1. CdMn2Br6 (#12): r²SCAN+U+rVV10 formation energy from the elements -1.19 eV/atom
2. VAsO5 (vanadium(V) oxide arsenate) (#129), cell parameters taken from VPO5: PBEsol+U+D3(BJ)-ATM (remark: without LO-TO splitting) top zone-centre optical mode 1017 1/cm
3. Mn2PdO6 (P-31m), at 300 K: r²SCAN+U+rVV10 median group velocity of heat-carrying phonons along the direction of lowest thermal conductivity 1.3 km/s, median lifetime of the phonons responsible for heat conduction along the hardest heat-flow direction 31 ps
4. MgGeF6 (magnesium hexafluorogermanate) (#148): r²SCAN theoretical volume deformation potential of the minimum direct band gap -3.21 eV, bulk modulus B 25.5 GPa